Calculated properties

the (0 0 1) Zr6NbRh5 surface (space group Immm) (13.7 Å thick) was studied in HSE06, where its N(E) within ~0.2 eV of EF equals 0.500 states/eV per atom.